r2SCAN meta-GGA gives RuZn₃ (space group Pm-3m, No. 221) a unit cell volume of 53.40 Å³ and a number of formula units Z of 1.
PET-OMat-S (machine-learned potential) predicts that ordered Mg₀.₄Cd₀.₄Hg₀.₂Te (space group P3m1, No. 156) has a unit cell volume (20 atoms) of 714.8 Å³.
r2SCAN+U predicts that Cs2UOBr5 (space group I4mm) has a conventional cell volume (18 atoms) of 676.6 Å³.
MACE-MPA-0 (machine-learned potential) predicts that CoF₈Mg₂Zn (space group P-1, No. 2) has a unit cell volume (Z = 1) of 142.5 Å³.
r2SCAN meta-GGA predicts that AsNb₂Si₃ (space group P4mm, No. 99) has a unit cell volume (6 atoms) of 94.98 Å³.
r2SCAN meta-GGA predicts that Ag₂CuGe₂P₆Si₃ (space group I-42m, No. 121) has a cell volume V of 1031 Å³ and a number of formula units Z of 4.
r2SCAN meta-GGA gives F₆HgRb₂ (space group Fm-3m, No. 225) a volume of the unit cell of 643.1 Å³ and a number of formula units Z of 4.
r2SCAN meta-GGA gives C₆Ge₃Ta₅Ti₂V₂ (space group P6₃/mmc, No. 194) a unit cell volume of 447.5 Å³ and a number of formula units Z of 2.
r2SCAN meta-GGA gives AlO₂Pt₃ (space group R-3m, No. 166) a unit cell volume (hexagonal axes) of 223.9 Å³ and a number of atoms in the cell of 18.
r2SCAN meta-GGA gives TiAl3-type Ga₃Nb a cell volume of 125.4 Å³, a number of atoms in the cell of 8 and a volume per atom of 15.67 Å³.
DFT (PBE) predicts that HfZrTi2Mo2N6 (space group Pm) has a cell volume V of 127.7 Å³ and a number of formula units Z of 1.
r2SCAN+rVV10 predicts that pyrite-type Se₂Zn has a unit cell volume (Z = 4) of 246.8 Å³.
HSE06 hybrid DFT predicts that BrCsF₆ (space group R-3m, No. 166) has a conventional cell volume (hexagonal axes) of 467.0 Å³ and a number of atoms in the cell of 24.
HSE06 hybrid DFT predicts that CuGaRhTi (space group F-43m, No. 216) has a cell volume V (16 atoms) of 221.4 Å³ and a volume per atom of 13.84 Å³.
DFT (PBEsol) predicts that MgRh₅ (space group Cmmm, No. 65) has a unit cell volume of 166.6 Å³ and a number of formula units Z of 2.
r2SCAN+D3(BJ)-ATM gives MgCd3Se3S (space group R3m) a unit cell volume (hexagonal axes) of 646.1 Å³, a number of atoms in the cell of 24 and a volume per atom of 26.92 Å³.
DFT (PBEsol) predicts that Al₂GeLaZn (space group I4mm, No. 107) has a conventional cell volume (Z = 2) of 194.9 Å³.
r2SCAN meta-GGA predicts that AgMn₃Pd₁₂ (space group P4/mmm, No. 123) has a volume of the conventional unit cell (Z = 1) of 240.2 Å³.
MACE-MPA-0 (machine-learned potential) gives CuRh₂Si (space group P4/mmm, No. 123) a unit cell volume (Z = 1) of 52.30 Å³.
r2SCAN+SOC gives GeLa₃S₂ (space group Immm, No. 71) a volume of the conventional unit cell of 329.9 Å³ and a number of atoms in the cell of 12.
r2SCAN meta-GGA predicts that O₁₄ScTa₅ (space group C2, No. 5) has a volume of the conventional unit cell of 481.6 Å³, a number of formula units Z of 2 and a volume per atom of 12.04 Å³.
HSE06 hybrid DFT predicts that As₄In₂O₁₆Sr₃ (space group P2₁/c, No. 14) has a unit cell volume (50 atoms) of 714.5 Å³.
HSE06 hybrid DFT gives AlCHf₂ MAX phase (space group P6₃/mmc, No. 194) a unit cell volume (Z = 2) of 132.9 Å³.
r2SCAN meta-GGA predicts that Ca₄CdSn₂ (space group R-3m, No. 166) has a unit-cell volume (hexagonal axes, Z = 3) of 660.6 Å³ and a volume per atom of 31.46 Å³.
PET-OMat-S (machine-learned potential) gives IrGe (space group Pnma) a unit cell volume of 128.1 Å³, a number of formula units Z of 4 and a volume per atom of 16.01 Å³.
HSE06 hybrid DFT gives In2CuGa3O6 (space group C2/m) a unit cell volume (24 atoms) of 292.9 Å³ and a volume per atom of 12.20 Å³.
r2SCAN meta-GGA predicts that ordered Ba₀.₇₅Ca₀.₂₅Se (space group Cmmm, No. 65) has a conventional cell volume (16 atoms) of 545.5 Å³ and a volume per atom of 34.10 Å³.
DFT-LDA predicts that ordered Si₀.₅Sn₀.₅ (space group R-3m, No. 166) has a cell volume V (hexagonal axes, 12 atoms) of 315.7 Å³.
r2SCAN+rVV10 predicts that NpO₆Y₂ (space group Immm, No. 71) has a cell volume V of 222.3 Å³, a number of atoms in the cell of 18 and a volume per atom of 12.35 Å³.
r2SCAN meta-GGA predicts that Ga6Ge2BiAs3 (space group Cm) has a volume of the unit cell of 580.1 Å³ and a number of formula units Z of 2.
PET-OMAD-S (machine-learned potential) predicts that Ti6BGaSi (space group P-6) has a unit cell volume of 131.2 Å³, a number of atoms in the cell of 9 and a volume per atom of 14.57 Å³.
r2SCAN meta-GGA predicts that K₂O₁₂Te₃V (space group R-3m, No. 166) has a unit cell volume (hexagonal axes, 54 atoms) of 757.1 Å³ and a volume per atom of 14.02 Å³.